Calculated properties

r²SCAN predicts that L10 CuNi has a volume of the conventional unit cell (2 atoms) of 21.73 Å³.
GGA-PBEsol predicts that Pb4SSe2Te (space group Cm) has a volume of the conventional unit cell (16 atoms) of 461.8 Å³.
GGA-PBEsol predicts that orthorhombic strontium iron oxide (Sr₂FeO₃) (space group Immm, #71) (remark: doubtful) has a volume of the conventional unit cell (12 atoms) of 171.2 Å³ and a volume per atom of 14.27 Å³.
GGA-PBE gives hexagonal silver cobalt oxide (AgCoO₂) (space group P6₃mc, #186) a volume of the conventional unit cell (Z = 2) of 87.97 Å³.
r2SCAN+rVV10 gives tetragonal Zr₆CN₅ (space group P4/mmm, #123) a volume of the conventional unit cell (12 atoms) of 146.2 Å³.
r2SCAN+SOC predicts that Ga5Al2P3Sb4 (space group R3m) has a volume of the conventional unit cell (hexagonal axes, 42 atoms) of 1056 Å³.
r²SCAN predicts that triclinic rubidium tin oxide (Rb₄SnO₄) (space group P1̄, #2) has a volume of the conventional unit cell of 406.4 Å³ and a number of atoms in the cell of 18.
r²SCAN predicts that hexagonal Rb-Tl compound Rb₅Tl₉ (space group P6̄2m, #189) has a volume of the conventional unit cell (42 atoms) of 1679 Å³.
HSE06 gives monoclinic MoB₂O₆ (space group C2, #5) a volume of the conventional unit cell (72 atoms) of 1150 Å³.
r²SCAN predicts that tetragonal manganese niobium oxide (Mn₂Nb₂₀O₁₇) (space group I4/mmm, #139) has a volume of the conventional unit cell of 1026 Å³ and a number of atoms in the cell of 78.
GGA-PBEsol gives YInCO (space group P63mc) a volume of the conventional unit cell of 123.1 Å³ and a number of formula units Z of 2.
GGA-PBEsol predicts that cubic scandium platinum oxide (Sc₃PtO) (space group Pm3̄m, #221) has a volume of the conventional unit cell of 78.27 Å³ and a number of formula units Z of 1.
GGA-PBEsol gives hexagonal Er-V compound ErV (space group P6̄m2, #187) a volume of the conventional unit cell (Z = 1) of 37.52 Å³.
mBEEF gives rhombohedral palladium tin fluoride (PdSnF₆) (space group R3̄, #148) a volume of the conventional unit cell (hexagonal axes, 24 atoms) of 375.3 Å³ and a volume per atom of 15.64 Å³.
r²SCAN predicts that SbNbO4 (space group P-1) has a volume of the conventional unit cell of 336.4 Å³ and a number of atoms in the cell of 24.
HSE06 gives FeRhO4 (space group I41md) a volume of the conventional unit cell (Z = 4) of 226.3 Å³ and a volume per atom of 9.428 Å³.
Stillinger-Weber (force field) gives monoclinic cadmium zinc mercury sulfide (Cd₉Zn₂HgS₁₂) (space group Cm, #8) a volume of the conventional unit cell of 1151 Å³, a number of formula units Z of 2 and a volume per atom of 23.97 Å³.
r²SCAN gives hexagonal titanium molybdenum boride (TiMoB₄) (space group P6/mmm, #191) a volume of the conventional unit cell of 51.48 Å³ and a number of formula units Z of 1.
GGA-PBEsol predicts that trigonal palladium iron telluride (PdFeTe₂) (space group P3̄m1, #164) has a volume of the conventional unit cell (Z = 1) of 75.38 Å³.
r²SCAN predicts that Ba3SiO (space group Pm-3m) has a volume of the conventional unit cell of 154.1 Å³ and a number of atoms in the cell of 5.
rev-vdW-DF2 gives rhombohedral tin(IV) sulfide (SnS₂) (space group R3̄m, #166) a volume of the conventional unit cell (hexagonal axes, Z = 9) of 621.9 Å³ and a volume per atom of 23.03 Å³.
PET-OMat-S (machine-learned potential) predicts that tetragonal Sr-Ag-In-Sn compound SrAgIn₂Sn (space group I4mm, #107) has a volume of the conventional unit cell of 278.9 Å³, a number of atoms in the cell of 10 and a volume per atom of 27.89 Å³.
r2SCAN0 predicts that hexagonal aluminum tungsten oxide (Al₂WO₆) (space group P6/mcc, #192) has a volume of the conventional unit cell (Z = 6) of 758.2 Å³.
Stillinger-Weber (force field) gives CdZn4S2Te3 (space group Cm) a volume of the conventional unit cell of 515.7 Å³, a number of formula units Z of 2 and a volume per atom of 25.78 Å³.
vdW-DF3-opt2 gives orthorhombic potassium chromate(VI) (K₂CrO₄) (space group Pnma, #62) a volume of the conventional unit cell (Z = 4) of 455.8 Å³ and a volume per atom of 16.28 Å³.
PET-OMat-S (machine-learned potential) predicts that monoclinic Pb₅C₂Ge₃ (space group Cm, #8) has a volume of the conventional unit cell of 542.8 Å³ and a number of formula units Z of 2.
r²SCAN gives orthorhombic La-Rh-Au compound La₄Rh₃Au (space group Pmm2, #25) a volume of the conventional unit cell of 197.2 Å³ and a number of formula units Z of 1.
GGA-PBEsol predicts that tetragonal Ni-Cu-Al compound Ni₄CuAl₅ (space group P4/m, #83) has a volume of the conventional unit cell of 119.4 Å³ and a number of atoms in the cell of 10.
GGA-PBEsol gives orthorhombic Y-Cu-Al-Ga compound Y₂Cu₄AlGa₃ (space group Amm2, #38) a volume of the conventional unit cell of 333.3 Å³ and a number of atoms in the cell of 20.
EAM (force field) gives tetragonal Co-Ni-Ag compound Co₂Ni₃Ag (space group P4/mmm, #123) a volume of the conventional unit cell of 73.45 Å³ and a number of formula units Z of 1.
GGA-PBEsol gives trigonal indium aluminum antimonide (In₂AlSb₃) (space group P3m1, #156) a volume of the conventional unit cell (Z = 1) of 196.8 Å³.
r²SCAN gives trigonal Zr₄C₂SCl₃ (space group P3̄m1, #164) a volume of the conventional unit cell of 379.2 Å³ and a number of atoms in the cell of 20.